Calculated properties

| compound | symmetry | theory | result |
|---|---|---|---|
| hexagonal SnGaTi4C2 | No. 187 | DFT (r2SCAN) | unit-cell volume 113.9 Å³; number of formula units Z 1 |
| orthorhombic Al3Mg | No. 69 | HSE12 | unit-cell volume 282.0 Å³; number of atoms in the cell 16 |
| AuCu3-type ScIn3 | Pm-3m | SevenNet-0 (machine-learned potential) | unit-cell volume (4 atoms) 93.63 Å³ |
| orthorhombic NaIO3 | No. 31 | DFT (r2SCAN) | unit-cell volume (Z = 2) 176.4 Å³ |